Computed values

formula  symmetry  case  theory  remark  result
A15 Ta3Au  -  -  r²SCAN  the magnetic order is undecided  largest atomic magnetic moment 0.07 μB; spontaneous magnetization 0.07 T; unsigned degree of spin polarisation at EF 2 %; energy by which FM order is favored over the best competing order 1 meV per magnetic atom
Li4IrO4  I4/m, No. 87  -  HSE06, on the structure from r²SCAN  -  electronic part of the relative permittivity (εel) 3.72
YNiSi  I4_1md, No. 109  -  r²SCAN  -  bulk resistivity times mean free path along the axis where the product is largest 16.7 ×10⁻¹⁶ Ω m²
cubic MgS(100)/rock-salt TmN(100) interface  -  -  r²SCAN+rVV10 with HSE06 band edges  4f levels left out  band offset VBM(MgS) − VBM(TmN) -1.68 eV; band offset CBM(MgS) − CBM(TmN) 1.22 eV
CoNiSi2  Pmm2, No. 25  3 + 3 superlattice  r²SCAN  -  mean density of states in a window of roughly ±0.4 eV centred on EF 0.263 states/eV per atom; spin polarization P close to the Fermi level -27.57 %; largest on-site spin moment 0.577 μB
Ti8RhCu3  P4/mmm  -  r²SCAN  -  formation energy -0.24 eV atom⁻¹
Rb3Y2PuO6  C2/m  -  r²SCAN+U  -  energy above hull (E_hull) 0.0 meV/atom; density ρ 6.09 g/cc
Tl2SiS3  P-1  -  r²SCAN and r²SCAN+rVV10  -  electronic part of the relative permittivity (εel) 6.28; ionic dielectric constant 11.5; refr. index 2.51; birefringence Δn 0.207; reflectance R (hν < Eg) 0.184; electronic polarizability 23.6 Å³ per formula unit
CO2-III  Cmce  +2.4% uniaxial strain along [100], other dimensions held  DD-r²SCANH  -  calculated direct band gap 12.36 eV
SrCu2O4  I4_1/a, No. 88  Cu monovacancy (V(Cu))  r²SCAN with HSE06 band edges  further charges may be stable  300 K emission peak width (FWHM) for capture of a CBM electron by the +2 charge state 0.23 eV
C14H12S6  C2/c, No. 15  -  r²SCAN+rVV10  -  DOS effective mass md* of the conduction band 5.8 mₑ; Nc at 300 K 3.5e+20 per cm³; energy difference between the first and second conduction bands 0.00 eV; valence-band hole effective mass 1.6 mₑ; mdh* 1.9 mₑ; effective density of states for holes at T = 300 K 6.8e+19 per cm³
ordered Sc0.5In0.5N  Pmma, No. 51  -  G₀W₀@r²SCAN  -  calculated Eg^G₀W₀ 1.87 eV